Simulation summary

DFT-HSE06 gives a Pd_Co center (next to 8 Si) in tetragonal vanadium cobalt silicide (VCo3Si5) (No. 119) (1 out of 12) a near-Fermi-level density of states (DOS, window half-width ≈ 0.4 eV) of 0.206 states/eV per atom.
DFT-PBEsol predicts that a neutral V_Ta center in monoclinic calcium manganese tantalum oxide (Ca2MnTaO6) (No. 11) (calculated in a cell of 40 atoms) has a near-Fermi-level density of states (DOS, window half-width ≈ 0.4 eV) of 0.149 states/eV per atom, a spin polarization near E_F of 99.61 %, a net magnetic moment of the simulation cell (spin only) of 11 Bohr magnetons and a largest atomic spin magnetic moment of 2.504 Bohr magnetons.
DFT-PBEsol gives a neutral N interstitial in VMnGaC (P-3m1) (32-atom cell) a near-Fermi-level density of states (DOS, window half-width ≈ 0.4 eV) of 0.617 states/eV per atom, a spin polarization near E_F of -5.75 % and a largest atomic spin magnetic moment of 1.999 Bohr magnetons.
DFT-PBEsol gives orthorhombic Fe8Co3Pt2Ni3 intermetallic (No. 38) a near-Fermi-level density of states (DOS, window half-width ≈ 0.4 eV) of 1.042 states/eV per atom, a spin polarization near E_F of -35.06 % and a largest atomic spin magnetic moment of 2.671 Bohr magnetons.
r2SCAN+SOC predicts that A15 V3Pd (No. 223) has a near-Fermi-level density of states (DOS, window half-width ≈ 0.4 eV) of 1.269 states/eV per atom.
DFT-r2SCAN gives a Fe_Pd center in hexagonal titanium palladium germanide (TiPdGe) (No. 189) (1 out of 9) a near-Fermi-level density of states (DOS, window half-width ≈ 0.4 eV) of 0.561 states/eV per atom, a spin polarization near E_F of -2.59 %, a net magnetic moment of the simulation cell (spin only) of 2.084 Bohr magnetons and a largest atomic spin magnetic moment of 2.472 Bohr magnetons.
DFT-PBEsol gives a neutral V_La center (site 1 of 2) in hexagonal lanthanum platinum arsenide (LaPtAs) (No. 194) (calculated in a cell of 36 atoms) a near-Fermi-level density of states (DOS, window half-width ≈ 0.4 eV) of 0.396 states/eV per atom.
DFT-PBEsol predicts that orthorhombic potassium uranium copper sulfide (KUCuS3) (No. 63) has a near-Fermi-level density of states (DOS, window half-width ≈ 0.4 eV) of 0.951 states/eV per atom, a spin polarization near E_F of 96.81 % and a largest atomic spin magnetic moment of 1.971 Bohr magnetons.
DFT-HSE06 predicts that tetragonal barium magnesium zinc germanide (Ba2MgZnGe2) (No. 115) has a near-Fermi-level density of states (DOS, window half-width ≈ 0.4 eV) of 0.094 states/eV per atom and a ΔH_mix relative to BaMgGe (P4/nmm) and BaZnGe (P4/nmm) of 5.306 meV per atom.
DFT-PBEsol gives orthorhombic W4SiC3 (No. 42) a near-Fermi-level density of states (DOS, window half-width ≈ 0.4 eV) of 0.254 states/eV per atom, a G_VRH of 181.0 GPa, a VRH Young's modulus of 459.5 GPa, a frequency of the highest optical mode at Γ in the computed cell of 607.3 1/cm, a ΔH_mix relative to WC (P-6m2) and WSi (P-6m2) of 340.0 meV per atom and a Poisson's ratio (Hill) of 0.269.
DFT-HSE06 gives a P_Si center (site 2 of 9) in orthorhombic GeSi9C2 (No. 25) (1 out of 36) a near-Fermi-level density of states (DOS, window half-width ≈ 0.4 eV) of 0.095 states/eV per atom.
GFN1-xTB (tight binding) gives monoclinic titanium selenide (Ti2Se3) (No. 11) (remark: doubtful: it relaxed to a cell whose proportions differ from the given one's by over 8%) a near-Fermi-level density of states (DOS, window half-width ≈ 0.4 eV) of 2.659 states/eV per atom.